Computed values

Zn4BeS5 (space group I-4m2) by ensemble Monte Carlo (on r²SCAN's valleys corrected by HSE06) → drift velocity of electrons at 100 kV/cm 1.72 10⁷ cm/s